Simulation summary

formula  symmetry  functional  result
CoIr2Te6  C2/m  r²SCAN  mean field temperature 187 K; Curie Weiss temperature 187 K
Co2Ga3  P-3m1  r²SCAN  mean field temperature 139 K; Curie Weiss temperature 139 K; magnon bandwidth 327 meV
PtScF6  P-1  r²SCAN  mean field temperature 18 K; Curie Weiss temperature -19 K
Al₈Cr₄Lu  #139  r²SCAN  mean field temperature 2770 K; Curie Weiss temperature -1530 K; magnon bandwidth 602 meV
FeC₆O₄Cl₂·3H₂O  #15  r2SCAN+U+rVV10  mean field temperature 12 K; Curie Weiss temperature 12 K
V₂CuTe₄  #6  r²SCAN  mean field temperature 714 K; Curie Weiss temperature 712 K; magnon bandwidth 343 meV
Fe₂SrOSe₂  #59  r²SCAN  mean field temperature 467 K; Curie Weiss temperature -348 K
Rh₂MnZr₃  #65  r²SCAN  mean field temperature 1400 K; Curie Weiss temperature 1400 K; magnon bandwidth 556 meV
Rh₂Ba₃O₇  #139  r²SCAN  mean field temperature 401 K; Curie Weiss temperature 391 K